Computed values

Within r2SCAN, In4PN3 in P-43m is found to have a unit cell volume of 142.7 Å³, a number of formula units Z of 1 and a volume per atom of 17.84 Å³.